Computed values

compound  symmetry  theory  electrons per atom (filled shells, Sc 3d)  band centre from the Fermi level (filled shells, Sc 3d) [eV]  electrons per atom (filled shells, Sb 5s)  band centre from the Fermi level (filled shells, Sb 5s) [eV]  electrons per atom (filled shells, Sb 5p)  band centre from the Fermi level (filled shells, Sb 5p) [eV]
Sc2SbO  Pmmn  r2SCAN  1.7  -3.40  1.6  -10.24  4.0  -3.21